Simulation summary

compound & symmetry & system & theory & remark & result \\
\hline
LaPdAuAl$_{2}$ & No. 129 & - & DFT (r2SCAN) & - & principal component of the electric field gradient at the lanthanum site 5.47 ×10²¹ V/m²; lanthanum electric field gradient (EFG) asymmetry parameter 0.00; La quadrupolar coupling magnitude 27.2 MHz; frequency of the uppermost La NQR line 5.84 MHz; principal component of the electric field gradient at the palladium site 4.61 ×10²¹ V/m²; palladium electric field gradient (EFG) asymmetry parameter 0.00 \\
Li$_{3}$NbO$_{4}$ & No. 13 & C-for-O substitution (CO), site 4g at 0.27 0.39 0.5, in the growth that favours it most & r2SCAN with HSE06 band edges & further charges may be stable & defect formation energy ΔH$_{D}$,q (q = 0, E$_{F}$ = E$_{V}$) 4.91 eV; defect formation energy ΔH$_{D}$,q (q = -1, E$_{F}$ = E$_{V}$) 7.74 eV \\
SrMg$_{5}$Pb$_{2}$O & No. 8 & - & hybrid DFT (HSE06) & - & electronic DOS in a window of about ±0.2 eV centered on the Fermi energy 0.189 states/eV per atom \\
Ti12ZnGa3 & P4/mmm & - & DFT (r2SCAN) & - & maximum spin moment within an atomic sphere 0.57 Bohr magnetons; total energy of the lowest non-AM ordering minus that of the lowest AM ordering -8.4 meV per magnetic atom \\
Ca$_{2}$TiIr$_{3}$Ge$_{4}$ & No. 115 & - & DFT (r2SCAN) & - & shear modulus of elasticity 31.2 GPa; Young's modulus 86.6 GPa; Poisson's ratio σ 0.39; crystallographic density D$_{x}$ 9.00 g/cm^3; incompressibility K 125 GPa; elastic anisotropy (universal index) 0.48 \\
Lu$_{2}$CuO$_{4}$ & No. 139 & - & r2SCAN+U & - & highest magnetic moment on any atom 0.57 Bohr magnetons; volume magnetization μ$_{0M}$ 0.00 T; magnetic energy difference ΔE = E$_{other}$ − E$_{FM}$ (lowest-energy other order) -176 meV per magnetic atom \\
Ho$_{2}$ReB$_{6}$ & No. 55 & - & DFT (r2SCAN) & - & d$_{NN}$(B–B) 1.73 angstrom; shortest Re–B bond length 2.35 angstrom; shortest Ho–B bond length 2.59 angstrom \\
BeSnP$_{2}$ & No. 122 & - & HSE06 with spin–orbit coupling & - & conductivity-to-relaxation-time ratio (undoped, a direction, 900 K) 0.00053 ×10¹⁸ per Ω m s; undoped electrical conductivity over relaxation time along the c axis at 900 K 0.00024 ×10¹⁸ per Ω m s \\
PrAuGe & No. 186 & free holes & hybrid DFT (HSE06) & - & absolute Seebeck coefficient S(T = 900 K) at doping level N = 1e+18 cm⁻³ -12 uV/K; absolute Seebeck coefficient S(T = 900 K) at doping level N = 1e+19 cm⁻³ -12 uV/K; absolute Seebeck coefficient S(T = 900 K) at doping level N = 1e+20 cm⁻³ -10 uV/K; absolute Seebeck coefficient S(T = 900 K) at doping level N = 1e+21 cm⁻³ 17 uV/K \\
wurtz-stannite Cu$_{2}$MnSiSe$_{4}$ & - & at 300 K & DFT (r2SCAN) & - & median mean free path of heat carriers 110 nm; median v$_{g}$ (heat carriers) 2.0 km/s; median lifetime of the phonons responsible for heat conduction 41 ps \\
Au (110) on a perovskite CaSnO$_{3}$ (001) substrate & - & - & r2SCAN+rVV10 & - & shortest interatomic distance across the interface 2.13 angstrom; interface dipole potential 0.174 eV \\
C & No. 227 & lattice vacancy (VC) & hybrid DFT (HSE06) & - & ZPL (e⁻ capture at q = 0) 3.25 eV; average phonon energy for electron capture in charge state 0 120 meV \\
TiRu2RhAl2 & Cmmm & - & PET-OMAD-S (machine-learned potential) & - & bulk modulus B 202 GPa \\
ordered W$_{1.5}$Mo$_{3.5}$Ta & No. 71 & - & DFT-PBEsol & - & average volume per atom 15.7 Å^3/atom \\
Ti4CN3 & Pm-3m & dilute Ir solute & DFT (r2SCAN) & it replaces Ti & dissolution enthalpy under solute-saturated conditions 4.14 eV; volume change ΔV 1.5 Å³ per solute atom \\
Rb3SrCd2F9 & P-3m1 & - & DFT (r2SCAN) & - & effective mass of electrons 0.52 m₀ \\